Computed values

monoclinic K$_{2}$PdF$_{4}$ (potassium tetrafluoropalladate(II)) (space group C2/m)
functional: r²SCAN shifted to the HSE06 gap
E$_{onset}$ (direct absorption, α = 1/μm): 4.45 eV
calculated absorption onset energy minus bandgap: 0.09 eV
E$_{onset}$ (direct absorption, α = 10/μm): 7.24 eV
linear absorption coefficient (direct transitions, 589 nm): 0.00 per μm
ideal solar cell efficiency for a 0.5 μm thick absorber with direct absorption only: 0.0 %

monoclinic C$_{32}$H$_{24}$N$_{2}$O$_{8}$Rh$_{2}$ (space group C2/m)
functional: r²SCAN+rVV10 shifted to the HSE06 gap
E$_{onset}$ (direct absorption, α = 1/μm): 2.89 eV
calculated absorption onset energy minus bandgap: 0.00 eV
E$_{onset}$ (direct absorption, α = 10/μm): 2.89 eV
linear absorption coefficient (direct transitions, 589 nm): 0.00 per μm
ideal solar cell efficiency for a 0.5 μm thick absorber with direct absorption only: 5.2 %

tetragonal BaMgBr$_{4}$ (space group I4$_{1}$/a)
functional: r²SCAN+rVV10 shifted to the HSE06 gap
E$_{onset}$ (direct absorption, α = 1/μm): 5.57 eV
calculated absorption onset energy minus bandgap: 0.06 eV
E$_{onset}$ (direct absorption, α = 10/μm): 6.10 eV
linear absorption coefficient (direct transitions, 589 nm): 0.00 per μm
ideal solar cell efficiency for a 0.5 μm thick absorber with direct absorption only: 0.0 %

monoclinic Sr$_{2}$(OH)$_{2}$IBr (space group Cm)
functional: r²SCAN shifted to the HSE06 gap
E$_{onset}$ (direct absorption, α = 1/μm): 5.26 eV
calculated absorption onset energy minus bandgap: 0.15 eV
E$_{onset}$ (direct absorption, α = 10/μm): 6.02 eV
linear absorption coefficient (direct transitions, 589 nm): 0.00 per μm
ideal solar cell efficiency for a 0.5 μm thick absorber with direct absorption only: 0.0 %